Ca6TeSe5 (C2/m) was studied in r²SCAN+rVV10, where its hole mass m_h at 9 degrees from [101] equals 0.65 m₀, its b-axis hole mass m_h,b equals 0.77 m₀ and its hole mass m_h at 9 degrees from [10−1] equals 0.78 m₀.

InN(10-10) [P6_3mc] covered by Si2N2O(100) [Cmc2_1] was studied in r²SCAN+rVV10, where its shortest interatomic distance across the interface equals 1.70 angstrom.

Cs2ThU3O12 (R-3m) was studied in DFT-HSE06, where its calculated energy band gap equals 3.83 eV.

Se (P3_221) was studied in r²SCAN+rVV10, where its E_above_hull equals 21 meV/atom, its atomisation energy per atom equals 2.68 eV/atom and its mass per unit volume equals 4.64 g/cm³. In experiments on Se (hexagonal, P3121), the cohesive energy is 2.25 eV per atom. In experiments on Se (phase not stated), the density is 4.79 g/cm³ (at STP).

Within DFT-r2SCAN, Y4RuIr (C2/c) is found to have a density of states at the Fermi level with spin-orbit coupling of 0.63 per eV per atom and a cohesive energy E_c including the spin-orbit interaction of 5.34 eV/atom.

Within DFT-r2SCAN, HfRh4Zn2Sn (P4/mmm) is found to have a modulus of elasticity in shear of 69.2 GPa, a Young's modulus of 186 GPa, a negative ratio of transverse to axial strain of 0.34, a mass per unit volume of 11.6 g/cm³, a bulk modulus (K) of 196 GPa and a universal anisotropy index A^U of 1.6.

Within HSE06 + spin-orbit coupling, Sc3GaC (Pm-3m) is found to have an intrinsic conductivity per unit relaxation time (σ/τ) at T = 300 K of 13 ×10¹⁸ per Ω m s, an intrinsic conductivity per unit relaxation time (σ/τ) at T = 600 K of 15 ×10¹⁸ per Ω m s and an intrinsic conductivity per unit relaxation time (σ/τ) at T = 900 K of 19 ×10¹⁸ per Ω m s.

ScBi3Fe2O9 (C2/m) was studied in DFT-PBEsol, where its mean density of states in a window of roughly ±0.4 eV centred on E_F equals 0.441 states/eV per atom, its spin polarization near the Fermi level equals -47.86 % and its maximum atom-resolved spin moment equals 2.442 Bohr magnetons.

Diffusion of interstitial copper in Cu2HgSiS4 (Pmn2_1) (ion charge: 1, path: the easiest) was studied in r²SCAN on a learned potential's paths, where its migration barrier equals 0.31 eV.

A random alloy of Bi1.889In0.111Se3 (R-3m) was studied in r²SCAN+rVV10, where its volume per atom equals 28.9 Å3/atom.

HfTiC (C2/m) was studied in DFT-r2SCAN, where its ε_2 at 3 eV excluding the intraband (Drude) term equals 9.6 and its ε_2 at 5 eV excluding the intraband (Drude) term equals 9.6.

A neutral tellurium-site vacancy in GeSbTe3 (R-3) (Te-rich) was studied in r²SCAN+rVV10, where its E_f (unrelaxed) equals 1.80 eV and its net magnetic moment change Δμ equals 0.0 Bohr magnetons.